{"compound": "ZnIn2SnP4", "space_group": "I-42m, no. 121", "system": "substitutional cadmium impurity at the tin site (Cd_Sn)", "method": "the study of a defect (r2SCAN, along one configuration coordinate)", "width of the defect's emission band at half its height, at 300 K [eV]": 0.18}